Computed values

Crystal & Space group & Theory & Result \\
\hline
MgBr2 & P-3m1 & r²SCAN+rVV10 & unit cell volume (Z = 1) 79.47 Å³ \\
312 MAX phase SnHf$_{3}$C$_{2}$ & - & PET-MAD-S 1.6 (machine-learned potential) & unit cell volume (12 atoms) 188.1 Å³; volume per atom 15.68 Å³ \\
CuScSn2S5 & Cmc21 & r²SCAN & cell volume 805.3 Å³; number of formula units Z 4; volume per atom 22.37 Å³ \\
hcp Ag & P63/mmc & GGA-PBEsol & cell volume V (2 atoms) 33.34 Å³ \\
ScAgGa & P-6m2 & PET-MAD-S 1.6 (machine-learned potential) & unit cell volume (Z = 1) 55.14 Å³; volume per atom 18.38 Å³ \\
GaB$_{5}$P$_{6}$ & P3m1 & r²SCAN & unit-cell volume 154.5 Å³; number of atoms in the cell 12; volume per atom 12.88 Å³ \\
La$_{4}$PSe$_{3}$ & I4/mmm & SevenNet-l3i5 (machine-learned potential) & unit cell volume 453.5 Å³; number of atoms in the cell 16; volume per atom 28.34 Å³ \\
AlCuAg$_{2}$ & I$\bar{4}$m2 & GGA-PBE & cell volume 125.1 Å³; number of atoms in the cell 8 \\
Zn4AsS2Cl & I-4 & HSE & unit cell volume 349.0 Å³; number of formula units Z 2 \\
WNb$_{5}$C$_{3}$N$_{3}$ & P3m1 & MS0 & unit-cell volume (Z = 1) 128.3 Å³ \\
Ga$_{3}$CuSr & I4mm & MACE-MPA-0 (machine-learned potential) & unit cell volume (10 atoms) 203.9 Å³ \\
In$_{4}$Ga$_{4}$Sb$_{3}$AsBi$_{4}$ & R3m & PET-OMAD-S (machine-learned potential) & unit cell volume (hexagonal axes) 1554 Å³; number of formula units Z 3 \\
Al$_{3}$Cu & Pm$\bar{3}$m & r²SCAN & unit cell volume 58.72 Å³; number of formula units Z 1 \\
Fe$_{3}$TiSi$_{2}$ & P$\bar{3}$m1 & r²SCAN & unit cell volume (Z = 2) 130.4 Å³ \\
CaC2 & I4/mmm & revPBE & unit cell volume (Z = 2) 100.2 Å³; volume per atom 16.70 Å³ \\
Rb$_{3}$FrTe$_{2}$ & P$\bar{4}$m2 & r²SCAN & unit cell volume (Z = 1) 330.7 Å³ \\
FePt5Sb & P4/mmm & r²SCAN & unit cell volume 116.9 Å³; number of formula units Z 1 \\
Hf$_{2}$Ba$_{2}$N$_{3}$F$_{3}$ & P$\bar{4}$m2 & GGA-PBE & volume of the unit cell (10 atoms) 158.4 Å³; volume per atom 15.84 Å³ \\
Cu$_{2}$TlRbI$_{4}$ & I222 & SevenNet-0 (machine-learned potential) & volume of the conventional unit cell 708.6 Å³; number of atoms in the cell 16 \\
AlCdAuS$_{3}$ & Cm & optB88-vdW+U & unit cell volume 273.9 Å³; number of formula units Z 2 \\
Au$_{5}$Cr & C2/m & r²SCAN & unit cell volume (12 atoms) 206.8 Å³ \\
In$_{2}$CuAgNi$_{4}$ & Pm & GGA-PBEsol & volume of the conventional unit cell 107.8 Å³; number of formula units Z 1 \\
Zn$_{2}$Cu$_{2}$PdTi$_{2}$ & R$\bar{3}$m & PET-OMat-S (machine-learned potential) & unit cell volume (hexagonal axes, 21 atoms) 299.7 Å³; volume per atom 14.27 Å³ \\
TaTiO$_{4}$ & I4$_{1}$md & r²SCAN+U & conventional cell volume 274.3 Å³; number of atoms in the cell 24 \\
K$_{6}$PCl$_{3}$ & R3 & r²SCAN+rVV10 & conventional cell volume (hexagonal axes, Z = 3) 1136 Å³ \\
PbInSb & P3m1 & r²SCAN-L & unit cell volume (3 atoms) 95.07 Å³ \\
MnSbF$_{2}$ & R$\bar{3}$m & r²SCAN+U+rVV10 & cell volume (hexagonal axes) 238.4 Å³; number of formula units Z 3 \\
TiCaO$_{3}$ & Amm2 & SevenNet-0 (machine-learned potential) & unit cell volume 120.1 Å³; number of atoms in the cell 10 \\
ScCdMgN & P2/m & GAM & unit-cell volume 151.0 Å³; number of formula units Z 2 \\
Ni$_{2}$ScSi$_{2}$ & I4/mmm & r²SCAN & volume of the unit cell 137.2 Å³; number of formula units Z 2 \\
Ag3TaSSe3 & R3m & HSE & volume of the unit cell (hexagonal axes) 735.1 Å³; number of formula units Z 3 \\
In$_{2}$Al$_{2}$AsBi$_{3}$ & R3m & GGA-PBEsol & unit-cell volume (hexagonal axes, Z = 3) 776.9 Å³ \\